Computed values

| Formula | Symmetry | System | Theory | Volume per atom [Å3/atom] |
|---|---|---|---|---|
| triclinic C38H34N6O2 | P-1, No. 2 | - | r²SCAN+rVV10 | 9.6 |
| AlBN2 | R3m | +1.5% uniaxial strain along [0001] | PBEsol | 8.3 |